Computed values

| Compound | Symmetry | Method | Result |
|---|---|---|---|
| La3MgCo | Pm-3m | r²SCAN | mean La Bader volume 30.7 Å³; mean Mg Bader volume 42.7 Å³; mean Co Bader volume 21.8 Å³ |
| SrBaGe | P4/nmm, #129 | r²SCAN | mean Ba Bader volume 35.4 Å³; mean Sr Bader volume 22.5 Å³; mean Ge Bader volume 55.0 Å³ |